DFT results

1. Y2AuGe in P21/m: DFT (r2SCAN) mean atoms-in-molecules (AIM) charge on Y 1.71 e, mean atoms-in-molecules (AIM) charge on Au -1.79 e, mean atoms-in-molecules (AIM) charge on Ge -1.64 e
2. tetragonal ZnIn2Te4 (zinc indium telluride) in I-42m: r2SCAN+rVV10 mean atoms-in-molecules (AIM) charge on Zn 0.57 e, mean atoms-in-molecules (AIM) charge on In 0.81 e, mean atoms-in-molecules (AIM) charge on Te -0.55 e